1. trigonal Cs2ThCl6 [#164]: r2SCAN+rVV10 magnetic moment 0.00 μB per formula unit
2. HfVSe4 [P2/m]: DFT (PBE) net moment 1.16 μB/formula unit